With Slack's formula on r2SCAN+rVV10's elastic constants, we obtain for WBSe3 (R3m) a lattice thermal conductivity at room temperature from the Slack model of 4.5 W/(m·K).